Q: What does r2SCAN+U give for V2Si3O9 (P321, trigonal)?
A: The mean atomic volume is 13.4 A^3/atom.

Task: estimate the r²SCAN result for Hf2Pt2Co2ZnGa (P-4m2, tetragonal) (at 3 GPa) (remark: doubtful).
Answer: mean atomic volume 14.9 A^3/atom

Q: What does optB86b-vdW give for CuAl5 (C2/m)?
A: The mean atomic volume is 15.5 A^3/atom.

Q: What does r2SCAN+D3(BJ)-ATM give for CaBiO3 (R3, rhombohedral)?
A: The mean atomic volume is 14.7 A^3/atom.

Q: What does r²SCAN give for LiY2AgS4 (P2/m, monoclinic)?
A: The mean atomic volume is 21.1 A^3/atom.

Task: estimate the r²SCAN result for VMn5Ru6 (Cmmm, orthorhombic).
Answer: mean atomic volume 13.4 A^3/atom

Task: estimate the r²SCAN result for SrLaCu2O5 (P4/mmm, tetragonal).
Answer: mean atomic volume 12.7 A^3/atom

Task: estimate the r2SCAN+U result for Mn5Nb(PO4)6 (P1, triclinic).
Answer: mean atomic volume 12.6 A^3/atom